{"formula": "LaYMgGa", "sg": "P4mm", "xc": "PET-OMat-S (machine-learned potential)", "bulk modulus [GPa]": 42}
{"formula": "Sr-Pd-Ni compound SrPdNi4", "sg": "P-6m2", "xc": "PET-OMat-S (machine-learned potential)", "bulk modulus [GPa]": 109}
{"formula": "Be5Se2Te3", "sg": "C2", "xc": "r2SCAN", "bulk modulus [GPa]": 66}
{"formula": "yttrium chromium gallium germanide (Y3CrGa3Ge2)", "sg": "P-62m", "xc": "r2SCAN", "bulk modulus [GPa]": 83}